DFT-r2SCAN predicts that HfZr4N in C2/c has a C46 of -6.3 GPa.

r2SCAN+rVV10 with HSE06 band edges predicts that hydrogen in an interstitial position in tetragonal cadmium zinc selenide (CdZnSe₂) in P4̄m2 (in the growth limit that most favours this defect) has an E_form at the VBM (q = +1) of 0.78 eV and an E_form at the VBM (q = -1) of 3.70 eV.

r2SCAN+U gives tetragonal lithium molybdenum oxide (LiMoO₂) in I4₁/amd a compression modulus of 136 GPa.

r2SCAN+rVV10 predicts that rhombohedral barium rhenium chloride (BaReCl₆) in R3̄ has an atomic volume of 27.7 Å3/atom.